Task: estimate the r2SCAN+rVV10 result for cubic LiBr(110) on top of orthorhombic Sr3Sn2O7(100).
Answer: work per unit area to separate the interface into two free surfaces 0.79 J m-2, shortest interatomic distance across the interface 1.78 Å and interfacial dipole energy 2.48 eV

Q: What does r²SCAN give for Y3PdO (Pnma, #62)?
A: The calculated density is 6.23 g/cm^3, the energy relative to competing phases is 15 meV per atom, the atomization energy per atom is 5.52 eV atom⁻¹ and the electronic DOS g(E_F) is 0.75 per eV per atom.

Task: estimate the SOGGA result for Sr2H3Br (P-3m1) (remark: without LO-TO splitting).
Answer: ω_max(Γ) 1002 1/cm

Task: estimate the GGA-PBEsol result for BaYAlO4 (I4mm, #107) (remark: without LO-TO splitting).
Answer: ω_max(Γ) 732 1/cm

Task: estimate the r2SCAN+rVV10 result for KNpSnCl6 (P-31c, #163).
Answer: magnetization M 0.44 μ_B/atom

Task: estimate the rVV10 result for SnTi2Te6 (C2/m).
Answer: lowest zone-centre optic mode frequency (negative when imaginary) 36.81 1/cm

Task: estimate the r²SCAN result for MgZrRhZn (F-43m).
Answer: real permittivity ε′ at 633 nm 7.8 and imaginary part of the relative permittivity at 633 nm 15

Q: What does HISS give for Hg2ZnSSe2 (P3m1)?
A: The theoretical smallest valence-to-conduction band gap at the same k-point is 0.735 eV.

Q: What does r²SCAN give for AgHg4F10 (C2/m, #12)?
A: The magnetization M is 0.00 μ_B/atom.

Task: estimate the r²SCAN result for MnTi2Se4 (C2/m, #12).
Answer: saturation magnetisation μ_0M_s 0.24 T and electron spin polarisation at ε_F -98 %

Task: estimate the r²SCAN result for a (010) surface slab of Mg5CdS6 (~11 Å thick ({110} of the parent cubic lattice), outermost S replaced by Se).
Answer: ionization potential 4.88 eV

Q: What does r²SCAN give for Sr2Ca (I4/mmm, #139)?
A: The electric field gradient V_zz at Sr is -0.43 ×10²¹ V/m², the asymmetry parameter η of the Sr EFG tensor is 0.00, the abs(C_Q) for Sr is 3.21 MHz, the highest ν_NQR(Sr) is 0.535 MHz, the electric field gradient V_zz at Ca is 0.24 ×10²¹ V/m² and the asymmetry parameter η of the Ca EFG tensor is 0.00.